With r2SCAN+D3(BJ), we obtain for monoclinic ordered Hf0.5Zr0.5Br4 in P2 a volume of the unit cell of 324.6 Å³ and a number of atoms in the cell of 10. Calculations on ZrSnS3Se in Pmn21 with r2SCAN+D3(BJ) yield a volume of the unit cell of 288.9 Å³ and a number of formula units Z of 2. With HSE06, we obtain for cubic BaSrSc4O8 in F-43m a volume of the unit cell of 819.1 Å³ and a number of formula units Z of 4. With HSE06, we obtain for tetragonal MgCdGe2P4 in I-4 a volume of the unit cell of 355.7 Å³ and a number of formula units Z of 2.